First-principles data

Calculations on Ba11Os4O24 [I41/a] with r²SCAN yield a mean atoms-in-molecules (AIM) basin volume for Ba of 22.9 Å^3, a mean atoms-in-molecules (AIM) basin volume for Os of 9.7 Å^3 and a mean atoms-in-molecules (AIM) basin volume for O of 14.0 Å^3.

Calculations on SrCaFe2O5 [Pna21] with r²SCAN+U yield a hull distance of 0.0 meV atom⁻¹ and a density of 4.53 g/cm3.

Calculations on SrCa2MgF8 [P2/m] with r²SCAN yield an effective mass of electrons of 0.56 m0.

Calculations on La6Au5In [Immm] with r²SCAN yield a V/N of 27.4 Å³ per atom.